{"compound": "Ti6IrGa5", "space_group": "Immm", "method": "DFT (r2SCAN)", "volume [Å³ per atom]": 15.3}
{"compound": "orthorhombic MnAl6", "system": "-0.8% uniaxial deformation along [010]", "method": "hybrid DFT (HSE06)", "volume [Å³ per atom]": 14.9}
{"compound": "Pb2HgI4", "space_group": "R-3m", "method": "r2SCAN+rVV10", "volume [Å³ per atom]": 42.1}
{"compound": "Na2YBiTe3Se", "space_group": "Pm", "system": "+1% biaxial strain in the (010) plane", "method": "PET-MAD-S 1.6 (machine-learned potential)", "volume [Å³ per atom]": 31.4}
{"compound": "Ba5SrTi4O14", "space_group": "Amm2", "system": "+1% uniaxial deformation along [001]", "method": "rigid-ion Morse (force field)", "volume [Å³ per atom]": 14.1}
{"compound": "Li2Mn3GeO6", "space_group": "P31m", "method": "r2SCAN+U", "volume [Å³ per atom]": 12.2}
{"compound": "CsLuCl2Br2", "space_group": "R3m", "method": "DFT (PBEsol)", "volume [Å³ per atom]": 32.4}
{"compound": "Sc3Zn", "space_group": "I4/mmm", "method": "hybrid DFT (HSE06)", "remark": "doubtful: it relaxed to a cell whose proportions differ from the given one's by over 8%", "volume [Å³ per atom]": 22.1}